DFT results

Compound; Symmetry; Theory; Unit-cell volume (Z = 2) [Å³]
Ca5Ag3; P63/mcm; DFT-r2SCAN; 474.9